First-principles data

Ba2AgSbO6 in I4/m / r²SCAN / electron effective mass: 2.80 electron masses
BiNi2InO6 in R3 / r2SCAN+U / electron effective mass: 0.32 electron masses
ReTcS4 in P-1 / r2SCAN+rVV10 / electron effective mass: 1.10 electron masses
Cd5ZnSe3Te3 in P3m1 / HSE / electron effective mass: 0.11 electron masses
Rb2K3AgO2Te in Pmm2 / AM05 / electron effective mass: 0.52 electron masses
Na2CdSnSe4 in I-4 / r2SCAN+rVV10 / electron effective mass: 0.27 electron masses
Hg2SnF8 in C2/m / r²SCAN / electron effective mass: 0.43 electron masses
TlAt in Fm-3m / LAK / electron effective mass: 0.27 electron masses
Cs2USe3 in Cmcm / r2SCAN+rVV10 / electron effective mass: 8.60 electron masses
BeZnTe2 in P3m1 / GGA-PBEsol / electron effective mass: 0.34 electron masses
Si2H7NS in Cc, +0.75% biaxial strain in the (001) plane / HSE / electron effective mass: 0.60 electron masses
GeSi2O6 in C2/c / r²SCAN / electron effective mass: 0.56 electron masses